Calculated properties

| compound | space group | theory | result |
|---|---|---|---|
| rhombohedral KTl2Sc3F12 | No. 166 | r2SCAN | electron occupation of the 3p subshell per potassium atom 6.0; occupied K 3p band center relative to the valence band maximum -10.51 eV; electron occupation of the 6s subshell per thallium atom 1.9; occupied Tl 6s band center relative to the valence band maximum -1.40 eV; electron occupation of the 6p subshell per thallium atom 0.4; occupied Tl 6p band center relative to the valence band maximum -2.16 eV |
| orthorhombic Fr2Se2 | No. 71 | r2SCAN+rVV10 | electron occupation of the 4p subshell per selenium atom 4.8; occupied Se 4p band center relative to the valence band maximum -1.85 eV |
| monoclinic KPb2OsO6 | No. 14 | r2SCAN | electron occupation of the 3p subshell per potassium atom 5.9; occupied K 3p band center relative to the Fermi level -13.29 eV; electron occupation of the 6s subshell per lead atom 1.7; occupied Pb 6s band center relative to the Fermi level -6.72 eV; electron occupation of the 6p subshell per lead atom 0.9; occupied Pb 6p band center relative to the Fermi level -4.03 eV |
| tetragonal Ba2PdAl7 | No. 115 | r2SCAN | electron occupation of the 5p subshell per barium atom 5.9; occupied Ba 5p band center relative to the Fermi level -13.33 eV; electron occupation of the 4d subshell per palladium atom 9.4; occupied Pd 4d band center relative to the Fermi level -3.09 eV; electron occupation of the 3p subshell per aluminum atom 2.4; occupied Al 3p band center relative to the Fermi level -2.69 eV |
| tetragonal FeRh2Zn | No. 123 | r2SCAN | electron occupation of the 3d subshell per iron atom 6.4; occupied Fe 3d band center relative to the Fermi level -3.82 eV; electron occupation of the 4d subshell per rhodium atom 8.6; occupied Rh 4d band center relative to the Fermi level -2.48 eV; electron occupation of the 3d subshell per zinc atom 10; occupied Zn 3d band center relative to the Fermi level -6.87 eV |
| Y3RhPt2Sn3 | P-62m | r2SCAN | electron occupation of the 5s subshell per tin atom 1.3; occupied Sn 5s band center relative to the Fermi level -7.91 eV; electron occupation of the 5p subshell per tin atom 2.8; occupied Sn 5p band center relative to the Fermi level -3.00 eV |
| monoclinic C10H10Br2Cl4N2O2U | No. 12 | r2SCAN+rVV10 | electron occupation of the 2p subshell per nitrogen atom 3.5; occupied N 2p band center relative to the valence band maximum -6.62 eV; electron occupation of the 1s subshell per hydrogen atom 0.6; occupied H 1s band center relative to the valence band maximum -6.00 eV; electron occupation of the 6d subshell per uranium atom 1.8; occupied U 6d band center relative to the valence band maximum -2.44 eV |
| NdRe2 | P63/mmc | r2SCAN | electron occupation of the 5d subshell per neodymium atom 2.4; occupied Nd 5d band center relative to the Fermi level -2.41 eV; electron occupation of the 5d subshell per rhenium atom 5.9; occupied Re 5d band center relative to the Fermi level -2.59 eV |
| triclinic ZnGa2SeS3 | No. 1 | r2SCAN | electron occupation of the 3d subshell per zinc atom 10; occupied Zn 3d band center relative to the valence band maximum -6.17 eV; electron occupation of the 4s subshell per gallium atom 1.0; occupied Ga 4s band center relative to the valence band maximum -7.41 eV; electron occupation of the 4p subshell per gallium atom 1.7; electron occupation of the 4p subshell per selenium atom 4.6 |
| hexagonal Ni2Sn3 | No. 194 | r2SCAN | electron occupation of the 3d subshell per nickel atom 8.9; occupied Ni 3d band center relative to the Fermi level -2.09 eV; electron occupation of the 5s subshell per tin atom 1.5; occupied Sn 5s band center relative to the Fermi level -7.62 eV; electron occupation of the 5p subshell per tin atom 2.7; occupied Sn 5p band center relative to the Fermi level -3.75 eV |
| Pd5Bi4 | C2/m | r2SCAN | electron occupation of the 4d subshell per palladium atom 9.4; occupied Pd 4d band center relative to the Fermi level -2.89 eV; electron occupation of the 6s subshell per bismuth atom 1.8; occupied Bi 6s band center relative to the Fermi level -10.93 eV; electron occupation of the 6p subshell per bismuth atom 3.0; occupied Bi 6p band center relative to the Fermi level -3.47 eV |
| trigonal LuCuSeS | No. 156 | r2SCAN | electron occupation of the 5d subshell per lutetium atom 1.9; electron occupation of the 4f subshell per lutetium atom 14; occupied Lu 4f band center relative to the valence band maximum -5.22 eV; electron occupation of the 3d subshell per copper atom 9.8; occupied Cu 3d band center relative to the valence band maximum -2.05 eV; electron occupation of the 4p subshell per selenium atom 4.8 |
| triclinic At4Cl | No. 1 | r2SCAN+rVV10 | electron occupation of the 6p subshell per astatine atom 4.9; occupied At 6p band center relative to the valence band maximum -2.02 eV; electron occupation of the 3p subshell per chlorine atom 5.4; occupied Cl 3p band center relative to the valence band maximum -2.32 eV |
| monoclinic Y4Rh4Ge3 | No. 15 | r2SCAN | electron occupation of the 4d subshell per yttrium atom 2.0; occupied Y 4d band center relative to the Fermi level -2.55 eV; electron occupation of the 4d subshell per rhodium atom 8.4; occupied Rh 4d band center relative to the Fermi level -2.65 eV; electron occupation of the 4s subshell per germanium atom 1.3; occupied Ge 4s band center relative to the Fermi level -9.32 eV |
| monoclinic Y4GaI5 | No. 12 | r2SCAN+rVV10 | electron occupation of the 5p subshell per iodine atom 5.3; occupied I 5p band center relative to the Fermi level -4.92 eV |
| orthorhombic Sr3Rh3Sn | No. 63 | r2SCAN | electron occupation of the 4d subshell per rhodium atom 8.7; occupied Rh 4d band center relative to the Fermi level -1.93 eV; electron occupation of the 5s subshell per tin atom 1.5; occupied Sn 5s band center relative to the Fermi level -7.80 eV; electron occupation of the 5p subshell per tin atom 3.0; occupied Sn 5p band center relative to the Fermi level -2.82 eV |
| cubic NiCuP | No. 216 | r2SCAN | electron occupation of the 3d subshell per nickel atom 8.9; occupied Ni 3d band center relative to the Fermi level -2.18 eV; electron occupation of the 3d subshell per copper atom 9.6; occupied Cu 3d band center relative to the Fermi level -3.81 eV; electron occupation of the 3p subshell per phosphorus atom 4.1; occupied P 3p band center relative to the Fermi level -5.19 eV |
| hexagonal Ti3V2As3 | No. 193 | r2SCAN | electron occupation of the 4p subshell per arsenic atom 3.8; occupied As 4p band center relative to the Fermi level -4.83 eV |
| rhombohedral BaMn(BO3)2 | No. 148 | r2SCAN+U | electron occupation of the 2p subshell per oxygen atom 5.0; occupied O 2p band center relative to the valence band maximum -2.76 eV |
| orthorhombic SrLaO2Br | No. 63 | r2SCAN | electron occupation of the 4p subshell per bromine atom 5.6; occupied Br 4p band center relative to the valence band maximum -2.22 eV |
| orthorhombic Ni3OF5 | No. 31 | r2SCAN+U | electron occupation of the 3d subshell per nickel atom 8.1; occupied Ni 3d band center relative to the valence band maximum -2.47 eV; electron occupation of the 2p subshell per oxygen atom 4.8; occupied O 2p band center relative to the valence band maximum -3.03 eV; electron occupation of the 2p subshell per fluorine atom 5.7; occupied F 2p band center relative to the valence band maximum -3.80 eV |
| CaPdAl2 | Cmcm | r2SCAN | electron occupation of the 4d subshell per palladium atom 9.4; occupied Pd 4d band center relative to the Fermi level -3.96 eV; electron occupation of the 3p subshell per aluminum atom 2.5; occupied Al 3p band center relative to the Fermi level -2.67 eV |
| monoclinic Na4TlF5 | No. 12 | r2SCAN | electron occupation of the 6s subshell per thallium atom 1.7; occupied Tl 6s band center relative to the valence band maximum -2.84 eV; electron occupation of the 6p subshell per thallium atom 0.6; occupied Tl 6p band center relative to the valence band maximum -3.26 eV; electron occupation of the 2p subshell per fluorine atom 5.8; occupied F 2p band center relative to the valence band maximum -2.67 eV |
| tetragonal Sr2Rh4AgSb3 | No. 115 | r2SCAN | electron occupation of the 5p subshell per antimony atom 3.6; occupied Sb 5p band center relative to the Fermi level -3.74 eV |
| tetragonal La4Rh3Ga16 | No. 123 | r2SCAN | electron occupation of the 4s subshell per gallium atom 1.1; occupied Ga 4s band center relative to the Fermi level -6.18 eV; electron occupation of the 4p subshell per gallium atom 1.9; occupied Ga 4p band center relative to the Fermi level -3.13 eV |
| monoclinic CoNi | No. 8 | r2SCAN | electron occupation of the 3d subshell per cobalt atom 7.7; occupied Co 3d band center relative to the Fermi level -2.98 eV; electron occupation of the 3d subshell per nickel atom 8.8; occupied Ni 3d band center relative to the Fermi level -2.51 eV |
| monoclinic Na2CdUCl8 | No. 10 | r2SCAN+U | electron occupation of the 4d subshell per cadmium atom 10; occupied Cd 4d band center relative to the valence band maximum -7.34 eV; electron occupation of the 6d subshell per uranium atom 2.1; electron occupation of the 5f subshell per uranium atom 2.7; occupied U 5f band center relative to the valence band maximum -0.76 eV; electron occupation of the 3p subshell per chlorine atom 5.5 |
| tetragonal BaCa2Zn3 | No. 123 | r2SCAN | electron occupation of the 5p subshell per barium atom 6.0; occupied Ba 5p band center relative to the Fermi level -14.09 eV; electron occupation of the 3d subshell per zinc atom 10; occupied Zn 3d band center relative to the Fermi level -7.18 eV |
| orthorhombic FeIr2 | No. 63 | r2SCAN | electron occupation of the 3d subshell per iron atom 6.6; occupied Fe 3d band center relative to the Fermi level -3.27 eV; electron occupation of the 5d subshell per iridium atom 7.9; occupied Ir 5d band center relative to the Fermi level -3.79 eV |
| Ba2S3 | Cm | r2SCAN+rVV10 | electron occupation of the 5p subshell per barium atom 6.0; occupied Ba 5p band center relative to the valence band maximum -12.19 eV; electron occupation of the 3p subshell per sulfur atom 5.0; occupied S 3p band center relative to the valence band maximum -1.89 eV |
| tetragonal Y4ScZn5 | No. 123 | r2SCAN | electron occupation of the 4d subshell per yttrium atom 2.5; occupied Y 4d band center relative to the Fermi level -1.75 eV; electron occupation of the 3d subshell per scandium atom 2.1; occupied Sc 3d band center relative to the Fermi level -1.48 eV; electron occupation of the 3d subshell per zinc atom 9.9; occupied Zn 3d band center relative to the Fermi level -7.19 eV |
| monoclinic Ba2CaUS6 | No. 14 | r2SCAN+rVV10 | electron occupation of the 5p subshell per barium atom 6.0; occupied Ba 5p band center relative to the valence band maximum -11.78 eV; electron occupation of the 6d subshell per uranium atom 3.0; electron occupation of the 5f subshell per uranium atom 2.8; occupied U 5f band center relative to the valence band maximum -1.09 eV; electron occupation of the 3p subshell per sulfur atom 4.8 |